DFT results

Task: estimate the r²SCANh result for triclinic Fe8 O48 Sb1 Y23 in P1 (remark: the magnetic order is undecided).
Answer: total spin moment 30.00 μB/formula unit